Computed values

At the r2SCAN+rVV10 level, Cmcm NiB(010) on Amm2 BaTiO3(100) (remark: this method failed a lab check: work of separation) shows a work of separation of 2.01 J/m2.

According to r2SCAN, VCuAu [P4/nmm] has a shortest Cu–Cu distance of 2.49 angstrom, a shortest Au–Au distance of 2.71 angstrom and a shortest V–V distance of 2.71 angstrom.

According to r2SCAN, SnRh<sub>6</sub>Sc<sub>5</sub> [Cmmm] has an average Bader volume per Sc atom of 10.0 Å³, an average Bader volume per Rh atom of 21.7 Å³ and an average Bader volume per Sn atom of 17.6 Å³.

According to r2SCAN, ScCoIrGa [F-43m] has a Sc 3d partial density of states at the Fermi level per eV per Sc atom of 0.23, a Co 3d partial density of states at the Fermi level per eV per Co atom of 0.33, an Ir 5d partial density of states at the Fermi level per eV per Ir atom of 0.23, a Ga 4s partial density of states at the Fermi level per eV per Ga atom of 0.014 and a Ga 4p partial density of states at the Fermi level per eV per Ga atom of 0.21.

According to r2SCAN, In<sub>2</sub>Ti<sub>4</sub>Hf<sub>2</sub>N [I4/mmm] has an unscreened plasma frequency of 1.77 eV, a √⟨v_F²⟩ of 1.61 ×10⁵ m/s, a ρλ of 27.6 ×10⁻¹⁶ Ω m², an ω<sub>p</sub>,min of 1.69 eV, a plasma frequency along the direction where it is highest of 1.92 eV and a resistivity scaling figure of merit ρλ for the best axis of 22.5 ×10⁻¹⁶ Ω m².

According to r2SCAN+rVV10, cubic Na<sub>2</sub>Se(111) grown on tetragonal KAgO(101) has a work of separation of 0.450 J/m2, a minimum atom–atom distance between film and substrate of 2.29 angstrom and an interface dipole (ID) of 1.16 eV.

At the HSE06+BSE level, a 2D sheet of TiCl<sub>2</sub> [Fmm2] (2-layer) shows a lowest direct exciton binding energy of 0.546 eV and a photon energy of the first optically allowed exciton resonance of 1.192 eV.

At the HSE06 level, TiLu<sub>2</sub>O<sub>5</sub> [Cmcm] shows a theoretical energy gap of 4.81 eV.

At the r2SCAN+rVV10 level, CsErZnTe3 [Cmcm] shows a Cs RMS displacement per axis at 298 K of 0.156 angstrom, an Er RMS displacement per axis at 298 K of 0.113 angstrom, a Zn RMS displacement per axis at 298 K of 0.131 angstrom and a Te RMS displacement per axis at 298 K of 0.114 angstrom.

According to r2SCAN, Zn<sub>5</sub>Mn [Cmmm] has an unscreened plasma frequency of 5.03 eV, a √⟨v_F²⟩ of 6.83 ×10⁵ m/s, a ρλ of 14.2 ×10⁻¹⁶ Ω m², an ω<sub>p</sub>,min of 4.17 eV, a plasma frequency along the direction where it is highest of 6.02 eV and a resistivity scaling figure of merit ρλ for the best axis of 10.3 ×10⁻¹⁶ Ω m².

According to r2SCAN, La2ScZn3 [P63/mmc] has a DOS at the Fermi level of 0.91 per eV per atom.

At the r2SCAN level, Ti<sub>5</sub>Si<sub>2</sub>As<sub>2</sub> [Cmce] shows a formation energy per atom of -0.97 eV per atom.

According to r2SCAN, ScZr8 [P6/mmm] (remark: metallic, and in good metals electrons carry most of the heat) has a bulk-to-shear modulus ratio of 1.66, a longitudinal speed of sound of 5.21 km/s, a shear-wave speed c<sub>s</sub> of 3.01 km/s, an average acoustic velocity of 3.34 km/s, a Debye temperature θ<sub>D</sub> of 349 K and a minimal lattice thermal conductivity (k<sub>min</sub>) of 0.77 W/(m·K).

At the r2SCAN level, GaZnTi<sub>2</sub> [Fm-3m] shows a net magnetization of 0.16 T and a spin polarization of the density of states at the Fermi level of 41 %.

At the vdW-DF level, WLi<sub>3</sub>O<sub>3</sub>H<sub>3</sub> [R3] (remark: without LO-TO splitting) shows an ω<sub>max</sub>(Γ) of 1545 cm^-1.

According to PET-OMat-S (machine-learned potential), PtRhFeV [Pmmm] has a min. optical phonon freq. at Γ (imag. as negative) of 96.94 cm^-1.

At the r2SCAN level, V<sub>10</sub>Mg<sub>11</sub>O<sub>21</sub> [C2/m] shows a formation energy per atom of -2.60 eV per atom.

According to r2SCAN+rVV10 with HSE06 band edges, Ir(111)/monolayer BiOBr (remark: this method failed a lab check: a barrier's change between two contacts, against spectra) has a barrier height Φ<sub>Bp</sub> of 3.06 eV.

At the r2SCAN shifted to the HSE06 gap level, Cr<sub>2</sub>ZnBaO<sub>8</sub> [R-3] shows a static refractive index n(0) of 2.14, a high-frequency dielectric constant of 4.57, a RI at 589 nm of 2.22, an optical birefringence (λ → ∞) of 0.060, a birefringence (λ = 589 nm) of 0.069 and an Abbe value of 18.

At the r2SCAN with HSE06 band edges level, HfMo2 on InGaP2(110) (remark: this method failed its lab check) shows a barrier height Φ<sub>Bn</sub> of 0.78 eV and a barrier height Φ<sub>Bp</sub> of 0.96 eV.

According to GFN1-xTB (tight binding), InN [F-43m] (+2% uniaxial strain along [110], other dimensions held) has an E(ε) − E(0) of 2.328 meV atom⁻¹ and a uniaxial tensile stress (negative in compression) of 2.346 GPa.

At the r2SCAN with the coupling to phonons level, Sc<sub>5</sub>SeS<sub>4</sub> [R-3m] shows a Sommerfeld coefficient γ (r2SCAN, SOC-corrected where applicable) of 25.09 mJ/(mol K²).

At the HSE06 level, SnHg<sub>2</sub>Se<sub>4</sub> [I-4] shows a theoretical energy gap of 1.01 eV.

At the r2SCAN+SOC level, CaCs<sub>2</sub>IBr<sub>3</sub> [Immm] shows a valence-band spin splitting Δ<sub>v</sub> of 0.00 meV, a spin-splitting parameter α of the valence band of 0.00 eV Å, a conduction-band spin splitting Δ<sub>c</sub> of 0.00 meV and a conduction-band spin-splitting constant α of 0.00 eV Å.